1. cubic NaTl₂RhCl₆ (Fm3̄m, no. 225): r2SCAN+rVV10 highest zero-field quadrupole resonance frequency of the Cl nuclei 17.7 MHz
2. cubic NaSrRhH₆ (F4̄3m, no. 216): DFT-r2SCAN highest zero-field quadrupole resonance frequency of the H nuclei 0.055 MHz